Computed values

With DFT (r2SCAN), we obtain for Hf₂Nb₃ (space group I4/mmm) a unit cell volume of 196.1 Å³ and a number of formula units Z of 2.
With DFT (PBEsol), we obtain for K₃La₂TbS₆ (space group C2/m) a unit cell volume (24 atoms) of 653.0 Å³ and a volume per atom of 27.21 Å³.